CaLa (space group P-3m1) by r2SCAN -> electron occupation of the 5d subshell per lanthanum atom 2.4, occupied La 5d band centre relative to E_F -0.89 eV, electron occupation of the 4f subshell per lanthanum atom 0.1, occupied La 4f band centre relative to E_F -0.67 eV
Ti4AlSnN2 (space group P-6m2) by r2SCAN -> electron occupation of the 3d subshell per titanium atom 2.8, occupied Ti 3d band centre relative to E_F -2.59 eV, electron occupation of the 3p subshell per aluminum atom 2.3, occupied Al 3p band centre relative to E_F -2.88 eV, electron occupation of the 5s subshell per tin atom 1.4, occupied Sn 5s band centre relative to E_F -8.23 eV
Hg2Zn2O2(SO4)2·H2O (space group Pbcm) by r2SCAN -> electron occupation of the 3p subshell per sulfur atom 1.2, occupied S 3p band centre relative to the VBM -6.18 eV, electron occupation of the 2p subshell per oxygen atom 5.0, occupied O 2p band centre relative to the VBM -3.10 eV
Ti6Ni5Cu (space group P-1) by r2SCAN -> electron occupation of the 3d subshell per titanium atom 3.0, occupied Ti 3d band centre relative to E_F -2.04 eV, electron occupation of the 3d subshell per nickel atom 8.8, occupied Ni 3d band centre relative to E_F -2.45 eV, electron occupation of the 3d subshell per copper atom 9.6, occupied Cu 3d band centre relative to E_F -3.60 eV
C30H28O4S4 (space group P-1) by r²SCAN+rVV10 -> electron occupation of the 3p subshell per sulfur atom 3.9, occupied S 3p band centre relative to the VBM -3.03 eV
Ba2PaO3N (space group Immm) by r2SCAN -> electron occupation of the 5p subshell per barium atom 5.9, occupied Ba 5p band centre relative to the VBM -12.87 eV, electron occupation of the 6d subshell per protactinium atom 1.8, occupied Pa 6d band centre relative to the VBM -3.81 eV, electron occupation of the 5f subshell per protactinium atom 1.6, occupied Pa 5f band centre relative to the VBM -2.40 eV
KMo3Te3 (space group P6_3/m) by r²SCAN+rVV10 -> electron occupation of the 3p subshell per potassium atom 6.0, occupied K 3p band centre relative to E_F -15.17 eV, electron occupation of the 4d subshell per molybdenum atom 5.2, occupied Mo 4d band centre relative to E_F -3.17 eV, electron occupation of the 5s subshell per tellurium atom 1.8, occupied Te 5s band centre relative to E_F -12.06 eV
Co3FeO8 (space group Cc) by r²SCAN+U -> electron occupation of the 3d subshell per cobalt atom 6.9, occupied Co 3d band centre relative to the VBM -3.63 eV, electron occupation of the 3d subshell per iron atom 5.6, occupied Fe 3d band centre relative to the VBM -6.00 eV, electron occupation of the 2p subshell per oxygen atom 4.8, occupied O 2p band centre relative to the VBM -3.32 eV
Rb2MgPaSe4 (space group P2/m) by r²SCAN+rVV10 -> electron occupation of the 4p subshell per rubidium atom 6.0, occupied Rb 4p band centre relative to the VBM -12.04 eV, electron occupation of the 6d subshell per protactinium atom 2.4, electron occupation of the 5f subshell per protactinium atom 1.8, occupied Pa 5f band centre relative to the VBM -1.02 eV, electron occupation of the 4p subshell per selenium atom 4.9
C5H3Br2Cl2HgN (space group P2_1/c) by r²SCAN+rVV10 -> electron occupation of the 5d subshell per mercury atom 9.9, occupied Hg 5d band centre relative to the VBM -5.41 eV, electron occupation of the 2p subshell per carbon atom 2.7, occupied C 2p band centre relative to the VBM -5.26 eV, electron occupation of the 2p subshell per nitrogen atom 3.5, occupied N 2p band centre relative to the VBM -4.07 eV
C15H13Br4NO4 (space group P-1) by r²SCAN+rVV10 -> electron occupation of the 2p subshell per nitrogen atom 3.5, occupied N 2p band centre relative to the VBM -3.61 eV, electron occupation of the 4p subshell per bromine atom 5.0, occupied Br 4p band centre relative to the VBM -2.33 eV
C26H42Cl4N4O (space group P1) by r²SCAN+rVV10 -> electron occupation of the 2p subshell per nitrogen atom 3.3, occupied N 2p band centre relative to the VBM -6.65 eV, electron occupation of the 3p subshell per chlorine atom 5.7, occupied Cl 3p band centre relative to the VBM -0.45 eV